{"formula": "CaAl₂O(BO₃)₂", "sg": "#167", "xc": "r2SCAN meta-GGA", "self-trapped electron level depth [eV]": 2.95, "electron self-trapping energy [eV]": 0.39}
{"formula": "Li₂CoAgH₆", "sg": "#164", "xc": "r2SCAN meta-GGA", "ΔHf [eV atom⁻¹]": -0.2}
{"formula": "NaTlTiF6", "sg": "P312", "xc": "r2SCAN shifted to the HSE06 gap", "long-wavelength index of refraction": 1.57, "optical dielectric constant": 2.46, "refractive index at 589 nm": 1.59, "long-wavelength Δn": 0.005, "refractive-index anisotropy at 589 nm": 0.007, "V-number": 34}
{"formula": "Sr₂ScNbO₆", "sg": "#225", "case": "fixed Ba₂ScNbO₆ cell", "xc": "RS-DDH", "calculated direct band gap [eV]": 4.744}
{"formula": "In3SnBi", "sg": "P21/m", "xc": "r2SCAN+rVV10", "modulus of elasticity in shear [GPa]": 21.5, "Young's modulus of elasticity [GPa]": 56.4, "Poisson's ratio": 0.31, "crystallographic density Dx [g/cm³]": 8.09, "inverse volume compressibility [GPa]": 49.2, "universal anisotropy": 1.6}
{"formula": "Sr₂RhPd₃Sb₄", "sg": "#115", "xc": "r2SCAN meta-GGA", "ΔHf [eV atom⁻¹]": -0.8}
{"formula": "ThPaSi₂O₈", "sg": "#119", "xc": "r2SCAN meta-GGA", "hole effective mass along [001] [m_e]": 13}
{"formula": "YPt₅Ge₂", "sg": "#71", "xc": "r2SCAN meta-GGA", "ΔHf [eV atom⁻¹]": -0.7}
{"formula": "antiperovskite MgNi₃C", "xc": "r2SCAN meta-GGA", "phonon cutoff frequency [cm⁻¹]": 685, "average phonon frequency ⟨ω⟩ [cm⁻¹]": 265, "first-moment Debye temperature [K]": 508, "width of the largest phonon bandgap [cm⁻¹]": 198, "phonon zero-point energy EZP [meV atom⁻¹]": 49.2, "specific heat at constant volume at 298 K [J/g·K]": 0.496, "measured": "Debye temperature 287 K (cubic anti-perovskite)"}
{"formula": "ordered ZnSiP₀.₅As₁.₅", "sg": "#5", "case": "ε_biax = +2% in the (001) plane", "xc": "DFT (PBEsol)", "remark": "doubtful", "mean electronic dielectric constant ε∞": 12.70, "n∞ (orientational average)": 3.564}
{"formula": "(010) YC surface", "sg": "#12", "case": "8.7 Å slab", "xc": "r2SCAN+SOC", "remark": "doubtful: it includes the strain energy of another functional's geometry", "E_surf [J/m^2]": 1.5}
{"formula": "antiperovskite CoNi₃N", "xc": "r2SCAN meta-GGA", "bulk modulus K [GPa]": 223}